According to DFT (r2SCAN), TiAuSn in No. 186 has a mean Bader charge (Ti) of 1.24 e, a mean Bader charge (Au) of -1.32 e and a mean Bader charge (Sn) of 0.09 e.

According to r2SCAN+rVV10, TiAt2 in No. 164 has a mean Bader charge (Ti) of 1.25 e and a mean Bader charge (At) of -0.63 e.

At the DFT (r2SCAN) level, Lu4O4Se3 in No. 38 shows a mean Bader charge (Lu) of 2.13 e, a mean Bader charge (O) of -1.42 e and a mean Bader charge (Se) of -0.94 e.

According to DFT (r2SCAN), Ni3GeSe2S2 in No. 5 has a mean Bader charge (Ni) of 0.54 e, a mean Bader charge (Ge) of 1.07 e, a mean Bader charge (Se) of -0.55 e and a mean Bader charge (S) of -0.80 e.

According to DFT (r2SCAN), Sc3ZrB8 in No. 191 has a mean Bader charge (Sc) of 1.60 e, a mean Bader charge (Zr) of 1.66 e and a mean Bader charge (B) of -0.81 e.

According to r2SCAN+rVV10, C15H12F2N4O in P-1 has a mean Bader charge (C) of 0.28 e, a mean Bader charge (H) of 0.15 e, a mean Bader charge (O) of -1.26 e, a mean Bader charge (N) of -0.82 e and a mean Bader charge (F) of -0.70 e.

According to DFT (r2SCAN), NiV3S6 in No. 2 has a mean Bader charge (Ni) of 0.81 e, a mean Bader charge (V) of 1.55 e and a mean Bader charge (S) of -0.91 e.

At the r2SCAN+rVV10 level, ordered Ba0.75Sr0.25S in No. 123 shows a mean Bader charge (Ba) of 1.45 e, a mean Bader charge (Sr) of 1.55 e and a mean Bader charge (S) of -1.48 e.

At the r2SCAN+rVV10 level, RbK2MgBr5 in No. 71 shows a mean Bader charge (Rb) of 0.88 e, a mean Bader charge (K) of 0.85 e, a mean Bader charge (Mg) of 1.72 e and a mean Bader charge (Br) of -0.86 e.

At the DFT (r2SCAN) level, PtRhF6 in No. 5 shows a mean Bader charge (Pt) of 1.70 e, a mean Bader charge (Rh) of 1.71 e and a mean Bader charge (F) of -0.57 e.

At the r2SCAN+U level, tetragonal NiCr2O4 shows a mean Bader charge (Ni) of 1.33 e, a mean Bader charge (Cr) of 1.85 e and a mean Bader charge (O) of -1.26 e.

At the DFT (r2SCAN) level, La4ZnGaO in No. 63 shows a mean Bader charge (La) of 1.21 e, a mean Bader charge (Zn) of -1.57 e, a mean Bader charge (Ga) of -1.80 e and a mean Bader charge (O) of -1.46 e.

According to DFT (r2SCAN), PrCu2Sn2 in P4/nmm has a mean Bader charge (Pr) of 1.52 e, a mean Bader charge (Cu) of -0.43 e and a mean Bader charge (Sn) of -0.33 e.

At the DFT (r2SCAN) level, Mg2Pd6Au in No. 136 shows a mean Bader charge (Mg) of 1.62 e, a mean Bader charge (Pd) of -0.44 e and a mean Bader charge (Au) of -0.62 e.

At the DFT (r2SCAN) level, ZrGa6Al in Cmmm shows a mean Bader charge (Zr) of 1.24 e, a mean Bader charge (Ga) of -0.32 e and a mean Bader charge (Al) of 0.66 e.

According to DFT (r2SCAN), Na3Ce2InS6 in No. 12 has a mean Bader charge (Na) of 0.87 e, a mean Bader charge (Ce) of 1.88 e, a mean Bader charge (In) of 1.44 e and a mean Bader charge (S) of -1.30 e.

At the r2SCAN+rVV10 level, Ba2InGa2As4 in C2/m shows a mean Bader charge (Ba) of 1.32 e, a mean Bader charge (In) of 0.77 e, a mean Bader charge (Ga) of 0.59 e and a mean Bader charge (As) of -1.15 e.

According to r2SCAN+rVV10, NaCd2GaTe4 in No. 121 has a mean Bader charge (Na) of 0.83 e, a mean Bader charge (Cd) of 0.61 e, a mean Bader charge (Ga) of 0.75 e and a mean Bader charge (Te) of -0.70 e.

According to DFT (r2SCAN), Sr2Pd6PTe in Pmmn has a mean Bader charge (Sr) of 1.44 e, a mean Bader charge (Pd) of -0.42 e, a mean Bader charge (P) of -0.11 e and a mean Bader charge (Te) of -0.27 e.

According to r2SCAN+rVV10, Cs3TlU2Se6 in No. 12 has a mean Bader charge (Cs) of 0.78 e, a mean Bader charge (Tl) of 0.51 e, a mean Bader charge (U) of 1.98 e and a mean Bader charge (Se) of -1.13 e.

According to DFT (r2SCAN), DyAgSe2 in I41md has a mean Bader charge (Ag) of 0.39 e, a mean Bader charge (Dy) of 1.92 e and a mean Bader charge (Se) of -1.15 e.

According to DFT (r2SCAN), Y6CuZn5 in No. 65 has a mean Bader charge (Y) of 1.50 e, a mean Bader charge (Cu) of -1.60 e and a mean Bader charge (Zn) of -1.48 e.

According to DFT (r2SCAN), Sr3Au4 in No. 148 has a mean Bader charge (Sr) of 1.41 e and a mean Bader charge (Au) of -1.05 e.

According to DFT (r2SCAN), Zr6Co2Zn in No. 71 has a mean Bader charge (Zr) of 0.91 e, a mean Bader charge (Co) of -2.00 e and a mean Bader charge (Zn) of -1.48 e.